r²SCAN+rVV10 gives Cs2AgCl7 [I4/mmm] a computed least direct gap slope with log volume of 0.60 eV and a hydrostatic bulk modulus of 18.7 GPa.
MACE-MPA-0 (machine-learned potential) predicts that TiTaRuNi3 [R3m, rhombohedral] has a bulk modulus of 214 GPa.
r2SCAN gives Cs3Cu2HgF9 [P-3m1, trigonal] a magnetisation of 0.097 T and a spin polarisation at Fermi level of -100 %.
r2SCAN gives V2MoAl [P4/mmm] a quadrupole coupling size (Mo) of 1.78 MHz, a highest NQR line (Mo) of 0.533 MHz, a field gradient Vzz (Al) of 1.26 ×10²¹ V/m², a field gradient's asymmetry (Al) of 0.00, a quadrupole coupling size (Al) of 4.45 MHz and a highest NQR line (Al) of 1.34 MHz.